[HSEsol] chromium molybdenum boride CrMoB4 (P6/mmm) (remark: doubtful): unit cell volume = 97.61 Å³, number of formula units Z = 2
[vdW-DF3-opt1] SnSeTe (I2_12_12_1) (remark: doubtful: it relaxed to a cell whose proportions differ from the given one's by over 8%): unit cell volume = 402.2 Å³, number of formula units Z = 4
[r2SCAN] barium rhodium oxide Ba3RhO6 (C2/m) (remark: not the ground state): unit cell volume (20 atoms) = 333.5 Å³
[r2SCAN] CdPoF6 (R-3): unit cell volume (hexagonal axes, 24 atoms) = 406.3 Å³
[PET-OMat-S+D3(BJ) (machine-learned potential)] ordered Ga0.75Al0.25As (Fmm2): unit cell volume (32 atoms) = 733.0 Å³
[LDA] rock-salt gallium mononitride: unit cell volume (8 atoms) = 74.28 Å³
[optB88-vdW] MgLaAgPb2 intermetallic (I-4m2): unit cell volume (Z = 2) = 277.9 Å³
[r2SCAN+rVV10] 2H-niobium(IV) selenide (P6_3/mmc): unit cell volume = 136.2 Å³, number of atoms in the cell = 6
[HSE06+D3] C4H8N2S2 (C2/c): unit cell volume (64 atoms) = 619.9 Å³
[LDA] Al3S4 (Fd-3m): unit cell volume = 977.4 Å³, number of atoms in the cell = 56, volume per atom = 17.45 Å³
[r2SCAN] CaBAsO5 (C2/c): unit cell volume (Z = 4) = 304.3 Å³, volume per atom = 9.510 Å³
[r2SCAN] Mg3Al4Hf(HPO4)4(PO4)4·8H2O (P1): unit cell volume = 760.0 Å³, number of formula units Z = 1
[r2SCAN+U] nickel vanadium oxide NiVO3 (Cmcm): unit cell volume = 274.0 Å³, number of formula units Z = 4
[r2SCAN] Sc2MgHf (R-3m): unit cell volume (hexagonal axes, Z = 3) = 284.3 Å³
[r2SCAN] IrAlH6 (P312): unit cell volume = 82.40 Å³, number of formula units Z = 1, volume per atom = 10.30 Å³
[PBEsol] BaY2Ag3 (P4/mmm): unit cell volume (6 atoms) = 153.2 Å³
[r2SCAN] ruthenium zinc silicide Ru2ZnSi2 (I4/mmm): unit cell volume (Z = 2) = 129.8 Å³, volume per atom = 12.98 Å³
[r2SCAN] cesium silver lead fluoride CsAgPbF6 (P312): unit cell volume = 203.1 Å³, number of formula units Z = 1, volume per atom = 22.57 Å³
[PBEsol] titanium manganese nitride Ti3Mn3N (Fd-3m): unit cell volume = 1318 Å³, number of formula units Z = 16, volume per atom = 11.77 Å³
[r2SCAN+D3(BJ)] CaSeS (Cmcm): unit cell volume = 294.1 Å³, number of atoms in the cell = 12, volume per atom = 24.51 Å³
[r2SCAN] Na15U2P3 (P-3m1): unit cell volume (Z = 1) = 712.4 Å³
[r2SCAN] Nb5Fe4Pd (C2/m): unit cell volume (Z = 4) = 605.6 Å³
[PET-MAD-S 1.6 (machine-learned potential)] rock-salt zinc monoxide: unit cell volume = 77.49 Å³, number of formula units Z = 4
[PET-MAD-S 1.6 (machine-learned potential)] Ga4PAs3 (Cm): unit cell volume = 354.4 Å³, number of formula units Z = 2, volume per atom = 22.15 Å³
[r2SCAN+rVV10] cobalt silver antimonide Co3Ag3Sb4 (Pm): unit cell volume (Z = 7) = 1295 Å³
[r2SCAN] calcium yttrium beryllium oxide CaY2BeO5 (P2_1/c): unit cell volume (36 atoms) = 407.9 Å³
[r2SCAN] scandium gallium telluride Sc6GaTe2 (P-62m): unit cell volume = 202.7 Å³, number of formula units Z = 1, volume per atom = 22.52 Å³
[PBE] ordered In0.5Ga0.5As0.5Sb0.5 (Pmm2): unit cell volume = 119.4 Å³, number of atoms in the cell = 4, volume per atom = 29.84 Å³
[r2SCAN] Mg3ZrAu4 intermetallic (P4/mmm): unit cell volume = 144.6 Å³, number of atoms in the cell = 8
[PBE] barium aluminum silicide BaAl2Si2 (Pnma): unit cell volume = 469.7 Å³, number of formula units Z = 4
[optB88-vdW] ZrW2S2Se4 (P-3m1): unit cell volume = 195.7 Å³, number of atoms in the cell = 9
[r2SCAN] alpha-elemental tin: unit cell volume (8 atoms) = 282.9 Å³